Calculated properties

Nb2V2C3 (space group C2/m) by PET-OMat-S (machine-learned potential) → conventional cell volume (Z = 2) 161.7 Å³
Nb (space group Im-3m) by HISS+SOC → conventional cell volume (2 atoms) 35.89 Å³
Co5MoRuTa (space group Amm2) by MACE-MPA-0 (machine-learned potential) → conventional cell volume (16 atoms) 197.6 Å³, volume per atom 12.35 Å³
Al6Be2Ru3Sc (space group P6/mmm) by PBEsol → conventional cell volume 165.8 Å³, number of formula units Z 1, volume per atom 13.82 Å³
PtZn3 (space group I4/mmm) by PET-OMat-S (machine-learned potential) → conventional cell volume 115.9 Å³, number of formula units Z 2
In2Mg3Pd3 (space group Immm) by r2SCAN → conventional cell volume 297.6 Å³, number of formula units Z 2
AlAsO4 (space group P3121) by PBE → conventional cell volume 262.4 Å³, number of atoms in the cell 18
BrHg2P (space group R3m) by PET-MAD-S 1.6 (machine-learned potential) → conventional cell volume (hexagonal axes) 357.6 Å³, number of formula units Z 3, volume per atom 29.80 Å³
Sc6Au4AlIn (space group I4/mmm) by r2SCAN → conventional cell volume 478.4 Å³, number of formula units Z 2, volume per atom 19.93 Å³
CoO2Pt delafossite by vdW-DF-C09 → conventional cell volume (hexagonal axes) 122.2 Å³, number of atoms in the cell 12
AsErPd5 (space group P4/mmm) by r2SCAN → conventional cell volume (7 atoms) 116.5 Å³, volume per atom 16.65 Å³
ScAlSe3 (space group C2/m) by r2SCAN → conventional cell volume 489.6 Å³, number of atoms in the cell 20
CoGe3La (space group I4mm) by mBEEF → conventional cell volume (10 atoms) 180.9 Å³
Mg5S2Te3 (space group I-4m2) by BLYP → conventional cell volume 607.3 Å³, number of formula units Z 2
BaFMgP (space group P4/nmm) by r2SCAN → conventional cell volume 177.6 Å³, number of atoms in the cell 8, volume per atom 22.20 Å³
CoIn8 (space group P-62m) by PBEsol → conventional cell volume 205.2 Å³, number of atoms in the cell 9
LiGaSe2 (space group Pna21) by PBE+D3 → conventional cell volume (16 atoms) 365.6 Å³
IrO6PtRa (space group P-31c) by GAM (remark: doubtful) → conventional cell volume 294.4 Å³, number of atoms in the cell 18
Cd2S2Te3Zn3 (space group R3m) by r2SCAN → conventional cell volume (hexagonal axes) 818.0 Å³, number of atoms in the cell 30
HfN4ScTi2 (space group P4/mmm) by r2SCAN → conventional cell volume 84.08 Å³, number of formula units Z 1
Fe2Pb3Sn (space group Fmm2) by PBEsol → conventional cell volume (24 atoms) 493.9 Å³, volume per atom 20.58 Å³
BaZn2 (space group C2/m) by r2SCAN → conventional cell volume 338.9 Å³, number of formula units Z 4
Hf2NbO8Zr (space group Amm2) by PBEsol → conventional cell volume (Z = 2) 258.1 Å³, volume per atom 10.76 Å³
PdSb3Sr (space group I4mm) by HSE06 → conventional cell volume 271.6 Å³, number of formula units Z 2
MgZrGa6 (space group P4/mmm) by r2SCAN+D3(BJ) → conventional cell volume 134.8 Å³, number of atoms in the cell 8
FeO3 (space group Pm-3m) by r2SCAN+U → conventional cell volume (4 atoms) 49.88 Å³
MgZnGeO4 (space group Cm) by PBEsol → conventional cell volume 157.3 Å³, number of formula units Z 2
Na2Ti3O7 (space group P21/m) by r2SCAN → conventional cell volume (24 atoms) 289.4 Å³
Ge4SSe2Te (space group P4/mmm) by r2SCAN → conventional cell volume (8 atoms) 182.0 Å³, volume per atom 22.75 Å³
Ca(SH)Br (space group P63mc) by r2SCAN+rVV10 → conventional cell volume 194.6 Å³, number of formula units Z 2
rock-salt TiC (space group Fm-3m) by SCAN → conventional cell volume 81.15 Å³, number of atoms in the cell 8
CsMnIO6 (space group P21/m) by r2SCAN+U → conventional cell volume (36 atoms) 506.5 Å³